ZrHfFe2Mn2Si4 (#21) by SevenNet-0 (machine-learned potential) (remark: doubtful: it relaxed to a cell whose proportions differ from the given one's by over 8%) -> unit cell volume 281.7 Å³, number of formula units Z 2
Nb3Cr2O12 (#18) by DFT (r2SCAN) -> unit cell volume 1066 Å³, number of formula units Z 4
Hg4S3Se (#31) by DFT (r2SCAN) -> unit cell volume 430.4 Å³, number of formula units Z 2
ZnCdMg2S4 (#115) by TM -> unit cell volume (8 atoms) 178.1 Å³